Simulation summary

* La2Cu4Zn5 intermetallic (Fmmm): r²SCAN ρ × λ (worst axis) 20.9 ×10⁻¹⁶ Ω m²